Simulation summary

Formula & Symmetry & Case & Method & Remark & Result \\
\hline
Y$_{3}$ScO$_{6}$ & Ia$\bar{3}$ & temperature: 600 & Boltzmann equation in r²SCAN & - & κ$_{l}$,avg at T = 600 K (r²SCAN) 4.49 W m-1 K-1; lowest principal lattice thermal conductivity at 600 K from the phonon Boltzmann equation with r2SCAN force constants 4.49 W m-1 K-1; r2SCAN Boltzmann-transport lattice thermal conductivity anisotropy (highest/lowest direction) at 600 K 1.00; average phonon linewidth-to-frequency ratio at 600 K from the Boltzmann transport equation with r2SCAN 3.95 %; r2SCAN BTE coherent share of κ$_{lat}$ at 600 K 21.05 % \\
V$_{3}$Ru$_{3}$Ga$_{2}$(11$\bar{2}$0) slab & R3m & 4.2 Å slab & HSE06 & doubtful: it includes the strain energy of another functional's geometry & surface energy per unit area 2.34 J/m² \\